Computed values

We ran HSE06 with spin-orbit coupling on CdGa4Sb4S (R3m) and found that its HSE06 single-axis weight of the spin polarisation at the bottom of the conduction band is 50 %, its HSE06 spin splitting at the conduction band minimum is 0.000 meV, its bandgap calculated using HSE06 with SOC is 0.35 eV, its HSE06 spin splitting at the valence band maximum is 0.000 meV, its HSE06 k-linear spin-splitting coefficient at the VBM is 0.01 eV Å and its linear spin-splitting coefficient at the conduction band minimum (HSE06) is 0.09 eV Å.